{"compound": "Sr6In2N", "space_group": "Fm-3m, No. 225", "method": "DFT-r2SCAN", "energy above the ground-state hull [meV per atom]": 0.0, "atomization energy per atom [eV/atom]": 2.79, "total DOS at the Fermi energy [per eV per atom]": 0.56, "unenhanced Sommerfeld coefficient γ [mJ/(mol K²)]": 11.79, "volumetric mass density [g/cm^3]": 4.12}
{"compound": "Ni3Si (trinickel silicide)", "space_group": "Pm-3m, No. 221", "method": "r2SCAN, quasi-harmonic to first order, at constant pressure, with the electrons' part, if any", "r2SCAN-calculated heat capacity Cp at room temperature [J/(mol K)]": 92.8}
{"compound": "Y2Ni2Sn", "system": "(100) film, about 7 Å thick (on the ordered crystal's own axes)", "method": "PBEsol+DMFT", "Sommerfeld coefficient γ [mJ/(mol K²)]": 10.765}
{"compound": "Zr3Fe4Ge2", "space_group": "P-62m", "method": "DFT-r2SCAN", "energy above the ground-state hull [meV per atom]": 65, "atomization energy per atom [eV/atom]": 5.27, "total DOS at the Fermi energy [per eV per atom]": 0.72, "unenhanced Sommerfeld coefficient γ [mJ/(mol K²)]": 15.30, "volumetric mass density [g/cm^3]": 7.36}
{"compound": "Ca5Cu2Cd", "space_group": "I4/mcm, No. 140", "method": "DFT-r2SCAN", "energy above the ground-state hull [meV per atom]": 0.0, "atomization energy per atom [eV/atom]": 2.58, "total DOS at the Fermi energy [per eV per atom]": 0.65, "unenhanced Sommerfeld coefficient γ [mJ/(mol K²)]": 12.24, "volumetric mass density [g/cm^3]": 3.18}
{"compound": "Ta3SiC", "space_group": "Cmcm, No. 63", "method": "DFT-r2SCAN", "isochoric heat capacity CV at T = 50 K [J/(mol K)]": 24.5, "isochoric heat capacity CV at T = 100 K [J/(mol K)]": 57.5, "isochoric heat capacity CV at T = 200 K [J/(mol K)]": 88.5, "isochoric heat capacity CV at T = 298 K [J/(mol K)]": 103.0, "isochoric heat capacity CV at T = 600 K [J/(mol K)]": 118.0, "isochoric heat capacity CV at T = 1000 K [J/(mol K)]": 122.0}
{"compound": "NiGaAs", "space_group": "P4/nmm, No. 129", "method": "PBEsol+DMFT", "Sommerfeld coefficient γ [mJ/(mol K²)]": 3.300}
{"compound": "Ba3Ir4Zn2", "space_group": "C2/m, No. 12", "method": "DFT-r2SCAN", "energy above the ground-state hull [meV per atom]": 60, "atomization energy per atom [eV/atom]": 4.47, "total DOS at the Fermi energy [per eV per atom]": 0.60, "unenhanced Sommerfeld coefficient γ [mJ/(mol K²)]": 12.78, "volumetric mass density [g/cm^3]": 9.96, "formation energy with SOC [eV/atom]": -0.299}
{"compound": "glassy Y2O3-Al2O3-SiO2 (22 mol% Al2O3 and 12.2 mol% Y2O3, balance SiO2)", "method": "r2SCAN+rVV10", "remark": "a learned potential made the glass", "vibrational entropy at room temperature [k_B per atom]": 1.82, "vibrational zero-point energy [meV per atom]": 93.2}
{"compound": "GaPSSe3", "space_group": "P1, No. 1", "method": "PET-OMAD-S (machine-learned potential)", "lowest Γ-point phonon frequency excluding acoustic modes (imaginary reported as negative) [1/cm]": 49.28, "average linear thermal expansion coefficient at room temperature [ppm/°C]": 25.90, "Grüneisen parameter at room temperature": 0.932, "Cp at room temperature [J/(mol K)]": 138.54, "standard entropy at 298.15 K [J/(mol K)]": 207.84}
{"compound": "Ti2Pd2GaBi", "space_group": "I-42d, No. 122", "system": "(110) surface, 6.5 Å thick film", "method": "PBEsol+DMFT", "Sommerfeld coefficient γ [mJ/(mol K²)]": 24.924}
{"compound": "Ba6Te3Se2S", "space_group": "C2/m, No. 12", "method": "r2SCAN+rVV10", "isochoric heat capacity CV at T = 50 K [J/(mol K)]": 170, "isochoric heat capacity CV at T = 100 K [J/(mol K)]": 254, "isochoric heat capacity CV at T = 200 K [J/(mol K)]": 287, "isochoric heat capacity CV at T = 298 K [J/(mol K)]": 294, "isochoric heat capacity CV at T = 600 K [J/(mol K)]": 298, "isochoric heat capacity CV at T = 1000 K [J/(mol K)]": 299}
{"compound": "FeB-type titanium monoboride (TiB)", "method": "DFT-r2SCAN", "energy above the ground-state hull [meV per atom]": 0.0, "atomization energy per atom [eV/atom]": 6.33, "total DOS at the Fermi energy [per eV per atom]": 0.45, "unenhanced Sommerfeld coefficient γ [mJ/(mol K²)]": 2.14, "volumetric mass density [g/cm^3]": 4.60, "observed": "cohesive energy 279 kcal/mol, or 6.05 eV per atom (298 K), Sommerfeld coefficient 2.96 mJ/(mol K²), density 4.56 g/cm³"}
{"compound": "RhCo3", "space_group": "P6_3/mmc, No. 194", "system": "(0001) surface, 6.1 Å thick film", "method": "PBEsol+DMFT", "Sommerfeld coefficient γ [mJ/(mol K²)]": 81.52}
{"compound": "BiRhO3", "space_group": "Pnma, No. 62", "method": "DFT-r2SCAN", "isochoric heat capacity CV at T = 50 K [J/(mol K)]": 22.0, "isochoric heat capacity CV at T = 100 K [J/(mol K)]": 48.5, "isochoric heat capacity CV at T = 200 K [J/(mol K)]": 84.0, "isochoric heat capacity CV at T = 298 K [J/(mol K)]": 101.5, "isochoric heat capacity CV at T = 600 K [J/(mol K)]": 118.0, "isochoric heat capacity CV at T = 1000 K [J/(mol K)]": 122.0}
{"compound": "Cu4CoGe2S7", "space_group": "C2, No. 5", "method": "DFT-r2SCAN", "isochoric heat capacity CV at T = 50 K [J/(mol K)]": 85, "isochoric heat capacity CV at T = 100 K [J/(mol K)]": 181, "isochoric heat capacity CV at T = 200 K [J/(mol K)]": 280, "isochoric heat capacity CV at T = 298 K [J/(mol K)]": 314, "isochoric heat capacity CV at T = 600 K [J/(mol K)]": 340, "isochoric heat capacity CV at T = 1000 K [J/(mol K)]": 346}
{"compound": "BaH2SiP4O14", "space_group": "P-1, No. 2", "method": "DFT-r2SCAN", "vib. entropy (50 K) [J/(mol K)]": 26, "vib. entropy (100 K) [J/(mol K)]": 81, "vib. entropy (200 K) [J/(mol K)]": 202, "vib. entropy (298 K) [J/(mol K)]": 312, "vib. entropy (600 K) [J/(mol K)]": 579, "vib. entropy (1000 K) [J/(mol K)]": 821}
{"compound": "Ir2VO7", "space_group": "P2_1/c, No. 14", "method": "PET-MAD, harmonic, at constant volume, on a structure that the potential relaxed and DFT didn't", "MLIP harmonic CV(298 K) [J/(mol K)]": 179}
{"compound": "Hf3TaC4", "space_group": "Cmmm, No. 65", "method": "DFT-r2SCAN", "energy above the ground-state hull [meV per atom]": 0.0, "atomization energy per atom [eV/atom]": 8.21, "total DOS at the Fermi energy [per eV per atom]": 0.17, "unenhanced Sommerfeld coefficient γ [mJ/(mol K²)]": 3.28, "volumetric mass density [g/cm^3]": 13.13, "formation energy with SOC [eV/atom]": -1.019}
{"compound": "CoZr2S4", "space_group": "Cm, No. 8", "method": "DFT-r2SCAN", "vib. entropy (50 K) [J/(mol K)]": 14.0, "vib. entropy (100 K) [J/(mol K)]": 51.8, "vib. entropy (200 K) [J/(mol K)]": 130.2, "vib. entropy (298 K) [J/(mol K)]": 189.0, "vib. entropy (600 K) [J/(mol K)]": 303.8, "vib. entropy (1000 K) [J/(mol K)]": 391.3}
{"compound": "TiAlN", "space_group": "I-4m2, No. 119", "system": "(100) surface, 4.2 Å thick film", "method": "PBEsol+DMFT", "Sommerfeld coefficient γ [mJ/(mol K²)]": 14.508}
{"compound": "AgBi2TeO8", "space_group": "C2/m", "method": "DFT-r2SCAN", "energy above the ground-state hull [meV per atom]": 104, "atomization energy per atom [eV/atom]": 3.58, "total DOS at the Fermi energy [per eV per atom]": 0.28, "unenhanced Sommerfeld coefficient γ [mJ/(mol K²)]": 7.8, "volumetric mass density [g/cm^3]": 7.76, "formation energy with SOC [eV/atom]": -0.783}
{"compound": "Zr2Pd2GaSb", "space_group": "I-42d, No. 122", "method": "DFT-r2SCAN", "vib. entropy (50 K) [J/(mol K)]": 16.8, "vib. entropy (100 K) [J/(mol K)]": 66.0, "vib. entropy (200 K) [J/(mol K)]": 148.8, "vib. entropy (298 K) [J/(mol K)]": 204.0, "vib. entropy (600 K) [J/(mol K)]": 305.4, "vib. entropy (1000 K) [J/(mol K)]": 381.6}
{"compound": "PbCr4S8", "space_group": "F-43m, No. 216", "method": "r2SCAN, quasi-harmonic to first order, at constant pressure, with the electrons' part, if any", "r2SCAN-calculated heat capacity Cp at room temperature [J/(mol K)]": 295}
{"compound": "Co4Zn9", "space_group": "I-43m, No. 217", "method": "DFT-r2SCAN", "energy above the ground-state hull [meV per atom]": 21, "atomization energy per atom [eV/atom]": 2.52, "total DOS at the Fermi energy [per eV per atom]": 0.38, "unenhanced Sommerfeld coefficient γ [mJ/(mol K²)]": 11.4, "volumetric mass density [g/cm^3]": 8.09}
{"compound": "La3Rh2", "space_group": "R-3c, No. 167", "method": "DFT-r2SCAN", "energy above the ground-state hull [meV per atom]": 22, "atomization energy per atom [eV/atom]": 5.21, "total DOS at the Fermi energy [per eV per atom]": 0.52, "unenhanced Sommerfeld coefficient γ [mJ/(mol K²)]": 6.10, "volumetric mass density [g/cm^3]": 7.02}
{"compound": "CsTl2TeSe", "space_group": "P2_1/m, No. 11", "method": "r2SCAN+rVV10", "energy above the ground-state hull [meV per atom]": 49, "atomization energy per atom [eV/atom]": 2.79, "total DOS at the Fermi energy [per eV per atom]": 0.15, "unenhanced Sommerfeld coefficient γ [mJ/(mol K²)]": 1.80, "volumetric mass density [g/cm^3]": 6.52, "formation energy with SOC [eV/atom]": -0.626}
{"compound": "Pt7Au", "space_group": "Fm-3m, No. 225", "method": "DFT-r2SCAN", "energy above the ground-state hull [meV per atom]": 32, "atomization energy per atom [eV/atom]": 5.37, "total DOS at the Fermi energy [per eV per atom]": 1.45, "unenhanced Sommerfeld coefficient γ [mJ/(mol K²)]": 27.28, "volumetric mass density [g/cm^3]": 20.89, "formation energy with SOC [eV/atom]": 0.010}
{"compound": "Y2CoIr", "space_group": "Fm-3m", "method": "DFT-r2SCAN", "energy above the ground-state hull [meV per atom]": 54, "atomization energy per atom [eV/atom]": 5.57, "total DOS at the Fermi energy [per eV per atom]": 0.33, "unenhanced Sommerfeld coefficient γ [mJ/(mol K²)]": 3.08, "volumetric mass density [g/cm^3]": 9.01, "formation energy with SOC [eV/atom]": -0.531}
{"compound": "MnMoF6", "space_group": "P-1, No. 2", "method": "r2SCAN+U", "vib. entropy (50 K) [J/(mol K)]": 20.0, "vib. entropy (100 K) [J/(mol K)]": 64.0, "vib. entropy (200 K) [J/(mol K)]": 144.8, "vib. entropy (298 K) [J/(mol K)]": 207.2, "vib. entropy (600 K) [J/(mol K)]": 333.6, "vib. entropy (1000 K) [J/(mol K)]": 432.8}
{"compound": "PtCo3", "space_group": "Pm-3m, No. 221", "method": "PBEsol+DMFT", "Sommerfeld coefficient γ [mJ/(mol K²)]": 60.96}
{"compound": "Cu2In2Sn", "space_group": "C2/c, No. 15", "method": "DFT-r2SCAN", "energy above the ground-state hull [meV per atom]": 98, "atomization energy per atom [eV/atom]": 3.12, "total DOS at the Fermi energy [per eV per atom]": 0.31, "unenhanced Sommerfeld coefficient γ [mJ/(mol K²)]": 3.60, "volumetric mass density [g/cm^3]": 7.83, "formation energy with SOC [eV/atom]": 0.049}